Calculated properties

## PtPdV6Si4 (Pm), -1% uniaxial strain along [010]
r2SCAN results
maximum distance from Pd to its first-shell neighbors: 2.962 Å
average Poisson strain: 0.494 %